First-principles data

| crystal | space group | method | result |
|---|---|---|---|
| monoclinic La2MgNbO6 | P21/c | DFT (r2SCAN) | mean Bader basin volume (La) 17.8 Å³; mean Bader basin volume (Mg) 4.5 Å³; mean Bader basin volume (Nb) 9.8 Å³; mean Bader basin volume (O) 13.1 Å³ |
| rhombohedral SrHfSb2 | R3m | hybrid DFT (HSE06) | calculated band gap 0.00 eV |